r²SCAN run on Sc2Ga2Al in No. 127 finished: unit cell volume = 186.1 Å³, number of atoms in the cell = 10
PET-OMat-S (machine-learned potential) run on HgBe3Se3Te in P3m1 finished: unit cell volume (Z = 1) = 172.2 Å³, volume per atom = 21.53 Å³